Simulation summary

| compound | symmetry | system | functional | electronic specific heat coefficient C_el/T [mJ/(mol K²)] |
|---|---|---|---|---|
| Co-Pd-Ag-In compound CoPdAgIn | Pmmm, No. 47 | [001], [010] shear strain component = +1.5% | PBEsol+DMFT | 129.68 |
| Pt-Rh compound Pt3Rh | Pm-3m, No. 221 | - | PBEsol+DMFT | 20.584 |
| Zr-Ni-Au-Al compound ZrNiAuAl | P-3m1, No. 164 | - | PBEsol+DMFT | 5.700 |
| palladium cobalt germanide (PdCo2Ge2) | P4/mbm, No. 127 | - | PBEsol+DMFT | 10.180 |